CuAu-ordered GaAs₀.₅P₀.₅ by r2SCAN => effective mass of electrons 0.33 m_e
LaTaN₂O (P4mm, No. 99) by WC => effective mass of electrons 0.17 m_e
NaInS₂ (P-3m1, No. 164) by PBEsol => effective mass of electrons 0.19 m_e
double perovskite Sr₂NiWO₆ (I4/m, No. 87), +2% uniaxial strain parallel to [001] by r2SCAN (remark: doubtful) => effective mass of electrons 0.87 m_e